| crystal | space group | system | measured | method | remark | result |
|---|---|---|---|---|---|---|
| InAl2PAs2 | I-4m2 | - | - | GGA-PBEsol | - | volume 23.6 Å^3/atom |
| ordered Ca<sub>0.25</sub>Ba<sub>0.75</sub> | Pm-3m | - | - | LDA | - | volume 49.3 Å^3/atom |
| alpha-B | R-3m | at 10 GPa | B (phase not stated) at ambient pressure: thermal conductivity = 27.1 W/(m K) (298 K); B (rhombic) at ambient pressure: thermal conductivity = 27.4 W/(m K) (298 K); B (β, R-3m) at ambient pressure: thermal conductivity = 0.27 W/(cm K) (single crystal, 290 K, averaged over crystal directions) | GGA-PBEsol | - | lowest q = 0 optical phonon frequency ν<sub>opt</sub> (minus sign if imaginary) 487.7 cm^-1; isotropic average of the lattice thermal conductivity tensor at room temperature 133.8 W/(m·K); lattice thermal conductivity κ<sub>⊥</sub> (normal to c) at room temperature 105.7 W/(m·K); lattice thermal conductivity parallel to c (300 K) 189.9 W/(m·K); mean phonon thermal conductivity κ<sub>ph</sub> at room temperature, excluding phonon-isotope scattering 157.9 W/(m·K) |
| 3 µm silicon layer with tellurium impurities and a doping concentration of 1.2×10^15 cm^-3 | - | - | - | VASP (PBE, one k-point) | - | log₁₀ of the current density under dark conditions -16.7 A/cm² |
| UNi<sub>2</sub> | P6/mmm | - | UNi2 (MgZn2 type, P63/mmc): saturation moment per atom = 0.04 μB (4.2 K) | r²SCAN | the magnetic order is undecided | net magnetic moment μ 0.00 μB/atom |
| zinc blende Si<sub>0.5</sub>Ge<sub>0.5</sub> | - | at p = 2 GPa | - | GFN1-xTB (tight binding) | doubtful: the gap is so narrow that the bands may be inverted | m<sub>e</sub>* 0.30 m_e |
| ordered ZnS<sub>0.5</sub>Te<sub>0.5</sub> | P3m1 | - | - | PET-OMAD-S (machine-learned potential) | - | volume 23.5 Å^3/atom |
| RbAgMn<sub>3</sub>Se<sub>4</sub> | Cmm2 | - | - | r2SCAN+rVV10 | - | max. atomic moment 4.05 μ_B; μ<sub>0M</sub> 0.00 T; energetic preference for ferromagnetism over the lowest-lying alternative ordering -344 meV per magnetic atom |
| Ti<sub>2</sub>Ta<sub>3</sub>Al<sub>2</sub>C<sub>3</sub> | R-3m | - | - | r²SCAN | - | ΔH<sub>f</sub> -0.75 eV per atom |
| SrPd2Al2 | P4/nmm | - | - | r²SCAN | - | hyperbolic window width ΔE 0.00 eV; CIE 1976 a,b chroma 11; CIELAB lightness 88; CIE a* -5; b* color value (+ yellow, − blue) 9; plasma energy (minimum over polarisation directions) 3.66 eV |
| InW | Pm-3m | - | - | PET-OMat-S (machine-learned potential) | - | volume 18.3 Å^3/atom |
| SrMgC | Pnma | - | - | r2SCAN+rVV10 | - | net magnetic moment μ 0.00 μB/atom |